Calculated properties

HSE06 gives LiAgPbBr4 (Imma) a calculated energy gap of 3.77 eV.
HSE06+SOC gives electrons in Na2CdCl4 (Pbam) a maximum PF/τ at room temperature of 2.7 ×10¹⁰ W/(m K² s), a maximum PF/τ at 600 K of 7.3 ×10¹⁰ W/(m K² s) and a maximum PF/τ at 900 K of 13 ×10¹⁰ W/(m K² s).
r2SCAN predicts that Sc3Au2In2 (Cmmm) has a main component Vzz of the EFG tensor at In of -8.62 ×10²¹ V/m², an asymmetry parameter η of the In EFG tensor of 0.72, an absolute value of eQV_zz/h at the indium nucleus of 161 MHz and a highest In NQR frequency of 25.7 MHz.
WC predicts that NbAlCo4 (F-43m) has an average DOS within approximately ±0.2 eV of the Fermi level of 1.228 states/eV per atom and a maximum site-projected spin moment of 0.001 Bohr magnetons.
r2SCAN+U gives BaFePoO6 (C2) a hull distance of 58 meV per atom, a D_calc of 5.84 g/cm^3 and a DFT+SOC formation energy of -1.496 eV/atom.
r2SCAN gives SrHf2CoP4 (P-6m2) a magnetization M of 0.00 μ_B/atom.
r2SCAN with HSE06 band edges gives B on O's site in Dy2O3 (Ia-3) (remark: further charges may be stable; 4f levels left out) a (2+/3+) defect level above the top of the valence band of 3.46 eV, a (2+/3+) defect level below the bottom of the conduction band of 2.03 eV, a (0/2+) defect level above the top of the valence band of 4.07 eV, a (0/2+) defect level below the bottom of the conduction band of 1.41 eV, a (-/0) defect level above the top of the valence band of 4.37 eV and a (-/0) defect level below the bottom of the conduction band of 1.12 eV.
r2SCAN+U predicts that Sr2Fe(CO3)F5 (P2_1/c) has a pressure derivative of the band gap of 22.3 meV/GPa, a calculated volumetric deformation potential of the energy gap of -1.29 eV, a calculated aV (lowest direct gap) of -1.30 eV, a logarithmic volume derivative of the magnetic moment of 0.01 and a K of 58.1 GPa.
r2SCAN+rVV10 gives Pna21 ZnGeN2(010) on Pbca HfO2(010) a work of separation per unit area of 3.80 J/m^2, a minimum atom–atom distance between film and substrate of 1.79 angstrom and an interface dipole barrier of -0.32 eV.
r2SCAN+rVV10 gives CsLiPaCl6 (P-31c) a hull distance of 44 meV per atom, an atomisation energy per atom of 4.19 eV/atom, a D_calc of 3.18 g/cm^3 and a DFT+SOC formation energy of -2.281 eV/atom.
r2SCAN predicts that LaRh2B2C (I4/mmm) has a bare plasma frequency ωpl of 4.45 eV, a Fermi velocity vF (rms) of 5.54 ×10⁵ m/s, a product of electrical resistivity ρ and carrier mean free path λ of 14.5 ×10⁻¹⁶ Ω m², a min. plasma freq. of 3.60 eV, a maximum Drude plasma frequency of 4.81 eV and a product of resistivity and electron mean free path along the most favourable axis of 12.6 ×10⁻¹⁶ Ω m².
r2SCAN+rVV10 predicts that LaMg3(111)/BaO2H2(10-1) has a minimum atom–atom distance between film and substrate of 2.35 angstrom and an interface dipole barrier of 1.87 eV.
PET-OMat-S (machine-learned potential) predicts that ZrNiCuAl (P63mc) has a bulk modulus B0 of 134 GPa.
r2SCAN+U gives Mn3CrO6 (R-3) a per-atom electron population of the occupied Mn(3d) states of 4.9, a centre of gravity of the occupied Mn 3d states with respect to the top of the valence band of -4.04 eV, a per-atom electron population of the occupied Cr(3d) states of 4.1, a centre of gravity of the occupied Cr 3d states with respect to the top of the valence band of -2.82 eV, a per-atom electron population of the occupied O(2p) states of 5.1 and a centre of gravity of the occupied O 2p states with respect to the top of the valence band of -4.04 eV.
r2SCAN predicts that Sr6ZrO8 (Fm-3m) has a D_calc of 4.74 g/cm^3, a decomposition energy ΔEd (compound minus competing phases) of 19 meV per atom and an atomisation energy per atom of 5.77 eV/atom.
r2SCAN+rVV10 shifted to the HSE06 gap gives C12H10N2NiO4 (C2/c) a long-wavelength refractive index of 1.65, a high-frequency dielectric constant of 2.73, a real part of the complex refractive index at 589 nm of 1.68, a Δn (long-wavelength limit) of 0.111, a birefringence Δn at 589 nm of 0.117 and an Abbe number Vd of 31.
r2SCAN gives Y2ZrZn3 (P-3m1) a first-neighbor distance r(Y–Zn) of 2.95 angstrom and a first-neighbor distance r(Zr–Zn) of 3.01 angstrom.
r2SCAN+rVV10 gives Cs2CuAuBr2Cl4 (I4/mmm) a main component Vzz of the EFG tensor at Cl of 26.1 ×10²¹ V/m², an asymmetry parameter η of the Cl EFG tensor of 0.05, an absolute value of eQV_zz/h at the chlorine nucleus of 51.7 MHz and a highest Cl NQR frequency of 25.8 MHz.
WC predicts that MgZn2Se3 (I-4m2) ((001) in-plane biaxial strain of -3%, no out-of-plane cell relaxation) has a ΔE vs. the undeformed cell of 19.75 meV per atom and an average in-plane normal stress (+ tensile, − compressive) of -4.353 GPa.
r2SCAN+rVV10 predicts that Li2HfCl6 (P-31c) has a cohesive energy per atom with spin-orbit coupling (SOC) of 4.10 eV/atom.
r2SCAN gives the Fe7Co(11-20) surface (R-3m) a WF of 4.90 eV.
r2SCAN gives a neutral Zn-on-Ca antisite in CaZnSi (P63/mmc) (24-atom cell, from the pure elements) a ΔEf of 2.92 eV.
PBEsol gives Y2WN4 (Fddd) a minimum optical phonon frequency ω_min at the Γ point (imaginary modes negative) of 82.71 1/cm.
r2SCAN gives the 119Sn Mössbauer spectrum of Cu2CdSnSe2S2 (Fmm2) a δ(Sn) relative to CaSnO3 or SnO2 of 1.77 mm/s, a quadrupole splitting ΔEQ of Sn of -0.17 mm/s, a main component Vzz of the EFG tensor at Sn of 2.07 ×10²¹ V/m² and an asymmetry parameter η of the Sn EFG tensor of 0.19.